compound	method	remark	Cahill–Pohl κ_min at 300 K [W/(m K)]	Cahill-Pohl lower limit to the thermal conductivity at high T [W/(m K)]	longitudinal wave velocity [km s⁻¹]	transverse sound speed cT [km s⁻¹]
amorphous As27Se73	r2SCAN+rVV10	a learned potential made the glass; its conductivities tend to be high	0.24	0.25	2.08	1.09